{"formula": "BaCaAmSbO6", "sg": "C2/c, #15", "xc": "r²SCAN", "unit cell volume [Å³]": 592.8, "number of formula units Z": 4, "volume per atom [Å³]": 14.82}